DFT results

Q: What does r²SCAN give for InGa2N2As (space group P3m1)?
A: The conventional cell volume is 97.50 Å³, the number of atoms in the cell is 6 and the volume per atom is 16.25 Å³.

Q: What does r²SCAN+U give for Hg$_{2}$CrO$_{4}$ (space group #227)?
A: The conventional cell volume (Z = 8) is 827.1 Å³.

Q: What does GGA-PBEsol give for FeCoS2 (space group Imm2)?
A: The conventional cell volume is 188.7 Å³, the number of formula units Z is 4 and the volume per atom is 11.80 Å³.

Task: estimate the r²SCAN result for monoclinic CuPd12Li3B2 (space group Cm, No. 8).
Answer: conventional cell volume (Z = 2) 503.3 Å³

Q: What does HSE give for Hf2Ag (space group Cmmm)?
A: The conventional cell volume is 247.2 Å³ and the number of formula units Z is 4.

Q: What does r²SCANh give for layered monoclinic germanium(IV) sulfide?
A: The conventional cell volume (Z = 16) is 1343 Å³.

Task: estimate the HSE result for La2Re3O9 (space group Imma).
Answer: conventional cell volume (Z = 4) 734.7 Å³

Task: estimate the GGA-PBEsol result for Li$_{3}$BiO$_{4}$ (space group #69) (remark: doubtful: it relaxed to a cell whose proportions differ from the given one's by over 8%).
Answer: conventional cell volume (32 atoms) 318.4 Å³

Q: What does PET-OMAD-S (machine-learned potential) give for ordered Sr$_{0.5}$Ca$_{0.5}$ZrN$_{2}$ (space group #99)?
A: The conventional cell volume is 129.6 Å³, the number of atoms in the cell is 8 and the volume per atom is 16.20 Å³.

Q: What does PBE+U give for hexagonal RuCrBa2O6 (space group P63mc, No. 186)?
A: The conventional cell volume is 274.2 Å³ and the number of formula units Z is 2.

Task: estimate the r²SCAN result for Sc12Co6Cu (space group Im-3).
Answer: conventional cell volume 708.3 Å³ and number of atoms in the cell 38

Q: What does r²SCAN give for Rb$_{2}$Na$_{2}$Cu$_{2}$SbP (space group #6)?
A: The conventional cell volume is 212.6 Å³ and the number of formula units Z is 1.